{"compound": "orthorhombic Ba4 O10 Sn3", "space_group": "Cmce, no. 64", "method": "r²SCAN", "hull distance [meV per atom]": 80, "energy of cohesion [eV/atom]": 5.17, "theoretical density [g/cm^3]": 6.37, "energy of formation including the spin-orbit interaction [eV/atom]": -2.442}
{"compound": "tetragonal Co1 Mo4 V5", "space_group": "P4/mmm, no. 123", "method": "r²SCAN", "volume-normalised absorption cross-section of a small spherical particle in water over 400–700 nm [μm²/μm³]": 9.9, "volume-normalised absorption cross-section of a small spherical particle in water over 700–1350 nm [μm²/μm³]": 3.7}
{"compound": "tetragonal Ge2 Mg1 O7 Sr2", "space_group": "P-42_1m, no. 113", "method": "r²SCAN", "hole effective mass in the ab plane [m0]": 15, "hole effective mass along [001] [m0]": 5.3}
{"compound": "rhombohedral Cd1 Te7 Zn6", "space_group": "R3m, no. 160", "method": "r²SCAN", "unit-cell edge length a [Å]": 4.362, "c [Å]": 75.12}